When rhombohedral NaBa3OsO6 (R-3c, #167) is calculated with r²SCAN, the energy above the convex hull is 0.0 meV/atom, the cohesive energy of the solid is 5.31 eV atom⁻¹, the ρ_calc is 6.74 g cm⁻³ and the energy of formation including the spin-orbit interaction is -2.374 eV atom⁻¹.